{"compound": "monoclinic AcBiSb₂O₈", "space_group": "P2", "method": "DFT (r2SCAN)", "unit cell volume (Z = 1) [Å³]": 172.1}
{"compound": "tetragonal Mn₄CoPd₂Ni", "space_group": "I4/mmm", "method": "MACE-MPA-0 (machine-learned potential)", "unit-cell volume [Å³]": 221.2, "number of atoms in the cell": 16, "volume per atom [Å³]": 13.82}
{"compound": "monoclinic ordered CsO₃Br₀.₅Cl₀.₅", "space_group": "Cm", "method": "DFT-PBEsol", "volume of the conventional unit cell [Å³]": 389.6, "number of atoms in the cell": 20}
{"compound": "tetragonal YHf₂Al₄", "space_group": "I4/mmm", "method": "MACE-MPA-0 (machine-learned potential)", "unit-cell volume (14 atoms) [Å³]": 276.9}
{"compound": "tetragonal La₅CTe₄", "space_group": "I4/m", "method": "r2SCAN+rVV10", "unit-cell volume (Z = 2) [Å³]": 624.0, "volume per atom [Å³]": 31.20}
{"compound": "tetragonal Th₃Ge₂", "space_group": "P4/mbm", "method": "r2SCAN+rVV10", "conventional cell volume [Å³]": 262.8, "number of atoms in the cell": 10}
{"compound": "cubic Cu₃MnTc₄O₁₂", "space_group": "Im3̄", "method": "r2SCAN+U+rVV10", "cell volume (Z = 2) [Å³]": 415.2}
{"compound": "monoclinic Cs₃LaPu₂Te₆", "space_group": "C2/m", "method": "r2SCAN+rVV10", "unit-cell volume [Å³]": 996.5, "number of atoms in the cell": 24}
{"compound": "orthorhombic V₆WPd", "space_group": "Cmmm", "method": "r2SCAN+rVV10", "volume of the conventional unit cell (Z = 2) [Å³]": 217.2}
{"compound": "RhSiSe", "space_group": "Pbca", "method": "r2SCAN+rVV10", "volume of the unit cell [Å³]": 811.7, "number of formula units Z": 16}
{"compound": "monoclinic Li₃PTeSe₃", "space_group": "Cm", "method": "DFT (LDA)", "unit cell volume (Z = 2) [Å³]": 366.5, "volume per atom [Å³]": 22.91}
{"compound": "Ba3SrTa2Se9", "space_group": "P-3m1", "method": "r2SCAN+D3(BJ)-ATM", "conventional cell volume [Å³]": 461.5, "number of formula units Z": 1}
{"compound": "PdNiAuZn", "space_group": "P42/mmc", "method": "PET-OMat-S (machine-learned potential)", "remark": "doubtful: the cells may differ in a second way, such as a distortion that only some of them made, so their differences needn't come from the stated change", "volume of the unit cell (8 atoms) [Å³]": 115.0}
{"compound": "rhombohedral Ti₂MoSi(PO₄)₆", "space_group": "R3", "method": "r2SCAN+U+rVV10", "unit cell volume (hexagonal axes, 102 atoms) [Å³]": 1276}
{"compound": "rhombohedral Cs₃Li₃Bi₂", "space_group": "R3̄m", "method": "hybrid DFT (HSE06)", "unit cell volume (hexagonal axes) [Å³]": 1002, "number of formula units Z": 3, "volume per atom [Å³]": 41.77}
{"compound": "CsPbSb", "space_group": "P3m1", "method": "r2SCAN+rVV10", "cell volume V (Z = 1) [Å³]": 126.2}
{"compound": "CaMn6Sn6", "space_group": "P6/mmm", "method": "DFT (r2SCAN)", "cell volume [Å³]": 255.8, "number of atoms in the cell": 13, "volume per atom [Å³]": 19.68}
{"compound": "monoclinic Li₃Ce₂AgS₆", "space_group": "C2/m", "method": "DFT (r2SCAN)", "unit-cell volume [Å³]": 486.7, "number of atoms in the cell": 24}
{"compound": "Y2Co3Al9", "space_group": "Cmcm", "method": "DFT (r2SCAN)", "unit-cell volume [Å³]": 868.6, "number of atoms in the cell": 56}
{"compound": "orthorhombic Mo₂CSi", "space_group": "Pmn2₁", "method": "r2SCAN+SOC", "unit cell volume [Å³]": 103.0, "number of formula units Z": 2}
{"compound": "monoclinic GaAl₃N₄", "space_group": "Cm", "method": "PET-OMAD-S (machine-learned potential)", "unit-cell volume [Å³]": 342.3, "number of formula units Z": 4}
{"compound": "tetragonal calcium titanate", "method": "r2SCAN+rVV10", "volume of the unit cell [Å³]": 222.0, "number of formula units Z": 4, "volume per atom [Å³]": 11.10}
{"compound": "hexagonal VGeH", "space_group": "P6̄m2", "method": "DFT-PBE", "volume of the conventional unit cell [Å³]": 32.03, "number of formula units Z": 1, "volume per atom [Å³]": 10.68}
{"compound": "cubic potassium fluoride (KF)", "space_group": "Fm3̄m", "method": "DFT (LDA)", "volume of the conventional unit cell [Å³]": 137.4, "number of atoms in the cell": 8}